Within r2SCAN, the (010) surface of BaCoO2 (Cmcm) is found to have a valence band maximum below the vacuum level of 1.54 eV.